Computed values

[HSE06] antifluorite K₂ReBr₆: calculated energy band gap = 2.51 eV
[r²SCAN+rVV10] Cu₂PuCl₈ (P1̄, #2): in-plane m_e* = 9.6 m₀, electron density-of-states effective mass = 6.4 m₀, conduction band effective density of states N_c at 300 K = 4.1e+20 per cm³, ΔE to next CB (same spin) = 0.18 eV, energy offset to the CBM of the other spin channel = 1.10 eV, effective mass of a hole (m*_h) = 4.9 m₀